Within r2SCAN, of the electrons alone, at long wavelengths, alpha-CsSnBr₃ is found to have a refractive index anisotropy (Δn) of 0.000 and a refractive index (RI) of 2.612. Experiment gives Mg2GeO4 (Pnma) a refractive index of 1.765 (olivine, at 589 nm, greatest principal value). α-Mg₂GeO₄ was studied in HSE06, of the electrons alone, at long wavelengths, where its refractive index anisotropy (Δn) equals 0.069 and its refractive index (RI) equals 1.707. AuGeSb2Se5 [P2/m] was studied in r2SCAN, of the electrons alone, at long wavelengths, where its refractive index anisotropy (Δn) equals 1.671 and its refractive index (RI) equals 4.873. Within r2SCAN, of the electrons alone, at long wavelengths, TlAgI2 [I4/mcm] is found to have a refractive index anisotropy (Δn) of 0.063 and a refractive index (RI) of 2.480. Within r2SCAN, of the electrons alone, at long wavelengths, LaAg(IO₃)₄ [Cc] is found to have a refractive index anisotropy (Δn) of 0.066 and a refractive index (RI) of 1.982. Within r2SCAN, of the electrons alone, at long wavelengths, NbOBr₃ [P4̄2₁m] is found to have a refractive index anisotropy (Δn) of 0.017 and a refractive index (RI) of 2.152. PdAsP [Cc] was studied in r2SCAN, of the electrons alone, at long wavelengths, where its refractive index anisotropy (Δn) equals 0.532 and its refractive index (RI) equals 4.453. Within r2SCAN, of the electrons alone, at long wavelengths, LiCaYN₂ [P3m1] is found to have a refractive index anisotropy (Δn) of 0.020 and a refractive index (RI) of 2.513. ScI₃Cl₂ [C2/m] was studied in r2SCAN, of the electrons alone, at long wavelengths, where its refractive index anisotropy (Δn) equals 0.767 and its refractive index (RI) equals 2.276. CaCuF4 [I4/mcm] was studied in PBEsol+U, of the electrons alone, at long wavelengths, where its refractive index anisotropy (Δn) equals 0.040 and its refractive index (RI) equals 1.596. Within r2SCAN, of the electrons alone, CaMg₂Bi₂ [P6₃/mmc] is found to have a refractive index anisotropy (Δn) of 0.470 and a refractive index (RI) of 3.337. HfNI [Cmcm] was studied in r2SCAN, of the electrons alone, where its refractive index anisotropy (Δn) equals 0.536 and its refractive index (RI) equals 2.278. Within r2SCAN, of the electrons alone, ZrS₃ [P2₁/m] is found to have a refractive index anisotropy (Δn) of 0.565 and a refractive index (RI) of 2.641. Experiment gives PbI2 (P-3m1) a refractive index of 2.7. 2H-PbI2 [P-3m1] was studied in r2SCAN, of the electrons alone, at long wavelengths, where its refractive index anisotropy (Δn) equals 0.315 and its refractive index (RI) equals 2.379. As measured, AlPO4 (berlinite, hexagonal, P3121) has a refractive index of 1.529 (at 589 nm). AlPO₄ [Cc] was studied in r2SCAN, of the electrons alone, at long wavelengths, where its refractive index anisotropy (Δn) equals 0.003 and its refractive index (RI) equals 1.454. Measurements on LiTaO3 (R3c) find a size of the birefringence of 0.006 (single crystal, at 589 nm) and a refractive index of 2.18 (at 633 nm, zero field). Within HSE06, of the electrons alone, at long wavelengths, LiNbO3-type LiTaO₃ is found to have a refractive index anisotropy (Δn) of 0.003 and a refractive index (RI) of 2.080. Bi₂Ge₂S₅ [P3̄m1] was studied in r2SCAN, of the electrons alone, at long wavelengths, where its refractive index anisotropy (Δn) equals 1.024 and its refractive index (RI) equals 4.095. Tl(IO₃)₃ [R3̄] was studied in r2SCAN, of the electrons alone, at long wavelengths, where its refractive index anisotropy (Δn) equals 0.197 and its refractive index (RI) equals 2.083. Within r2SCAN, of the electrons alone, at long wavelengths, wurtz-stannite Cu₂CdSiSe₄ is found to have a refractive index anisotropy (Δn) of 0.076 and a refractive index (RI) of 2.853. cubic SnWO₄ was studied in r2SCAN, of the electrons alone, at long wavelengths, where its refractive index anisotropy (Δn) equals 0.000 and its refractive index (RI) equals 2.062. Within r2SCAN, of the electrons alone, at long wavelengths, NbO₂(ClO₂) [Pc] is found to have a refractive index anisotropy (Δn) of 0.048 and a refractive index (RI) of 2.063. Pb₃ScF₉ [R3̄] was studied in r2SCAN, of the electrons alone, at long wavelengths, where its refractive index anisotropy (Δn) equals 0.004 and its refractive index (RI) equals 1.758. RaGa2Te4 [I422] was studied in r2SCAN, of the electrons alone, at long wavelengths, where its refractive index anisotropy (Δn) equals 0.386 and its refractive index (RI) equals 2.691. LiGeBr₃ [P6₃] was studied in r2SCAN, of the electrons alone, at long wavelengths, where its refractive index anisotropy (Δn) equals 0.051 and its refractive index (RI) equals 2.120.